First-principles data

r2SCAN+rVV10 run on NaAlS2(011) surface [Pbca, #61] finished: γ_surf = 0.67 J/m^2
r2SCAN meta-GGA run on ZrGe4O10(112) surface [P-1, #2] (remark: perhaps lowered by a distortion) finished: γ_surf = 0.98 J/m^2
PET-OMAD-S (machine-learned potential) run on NbW3Mo8 [Cmmm], (010) surface, 9.4 Å film finished: γ_surf = 3.77 J/m^2
r2SCAN+rVV10 run on BaSn2O2(OH)2(001) surface [P2_1/m, #11], Sn termination above Sn and H finished: γ_surf = 0.28 J/m^2
r2SCAN meta-GGA run on Ba3Ga2N4(111) surface [Pnna, #52], Ga termination above Ba finished: γ_surf = 0.68 J/m^2
r2SCAN+rVV10 run on Co2GaGe2(0001) surface [P-3m1, #164], film 18.9 angstroms in thickness (remark: doubtful: it includes the strain energy of another functional's geometry) finished: γ_surf = 1.41 J/m^2
r2SCAN meta-GGA run on Ge(SO3)2(10-1) surface [P2_1/c, #14], O termination above O finished: γ_surf = 0.81 J/m^2
r2SCAN meta-GGA run on Ti3O(10-13) surface [P6_3/mmc, #194] finished: γ_surf = 1.95 J/m^2